First-principles data

formula  symmetry  functional  remark  alloy formation energy referenced to the Im-3m phases of strontium and lithium [meV atom⁻¹]
SrLi3  Fm-3m, no. 225  r²SCAN  doubtful: it includes the strain energy of another functional's geometry  59.15